DFT results

compound; symmetry; theory; volume of the conventional unit cell [Å³]; number of atoms in the cell
tetragonal BaBi₂Ta₂O₉; #139; SCAN; 381.3; 28